First-principles data

With DFT (PBEsol), we obtain for SbAlO3 (R3m) a conventional cell volume (hexagonal axes) of 168.3 Å³ and a number of atoms in the cell of 15.
Calculations on MnRhCoSi (manganese rhodium cobalt silicide) (F-43m) with HISS yield a conventional cell volume of 199.3 Å³ and a number of formula units Z of 4.